K2BaPuF8 (space group I-4m2) by DFT (r2SCAN) => Pu spin moment magnitude (with SOC) 3.47 μ_B, net spin moment μS from a spin-orbit calculation 3.85 μB per formula unit
K3Y3USe8 (space group R-3m) by r2SCAN+rVV10 => U spin moment magnitude (with SOC) 1.86 μ_B
Li₂PbNpSe₄ (space group P2/m) by DFT (r2SCAN) => Np spin moment magnitude (with SOC) 2.92 μ_B
MnPtCuZn (space group F4̄3m) by DFT (r2SCAN) => Mn spin moment magnitude (with SOC) 3.97 μ_B
HfNbTe4 (space group P2/m) by r2SCAN+rVV10 => Nb spin moment magnitude (with SOC) 0.45 μ_B
Na₃Mn₂SbS₆ (space group C2/m) by DFT (r2SCAN) => Mn spin moment magnitude (with SOC) 4.35 μ_B
Ba₂Cu₂PtO₆ (space group Cm) by r2SCAN+U => Cu spin moment magnitude (with SOC) 0.49 μ_B
Li₂CoSn₃O₈ (space group R3̄m) by r2SCAN+U => Co spin moment magnitude (with SOC) 2.62 μ_B